Calculated properties

mBEEF predicts that SrMgZnGa2 in I-4m2 (-0.75% biaxial strain in the (110) plane) has an average volume per atom of 21.7 A^3/atom.
DFT (PBEsol) predicts that In4As3 in R-3m (pressurized to 4 GPa) has an average volume per atom of 22.4 A^3/atom.
r2SCAN+U predicts that VTi2P3O14 in R-3 has an average volume per atom of 13.8 A^3/atom.
DFT (PBEsol) gives Zn4Au2PtRh5 in I4/mmm an average volume per atom of 14.0 A^3/atom.
r2SCAN+rVV10 gives In2CuAgTe2Se2 in C2 an average volume per atom of 28.6 A^3/atom.
r2SCAN+rVV10 predicts that C9H18ClNO2 in P21 has an average volume per atom of 8.3 A^3/atom.
MACE-MPA-0 (machine-learned potential) gives TaCrB2 in Pm an average volume per atom of 9.9 A^3/atom.
r2SCAN meta-GGA gives a randomly mixed alloy of Cr0.75V2.25Ge in Pm-3n an average volume per atom of 12.9 A^3/atom.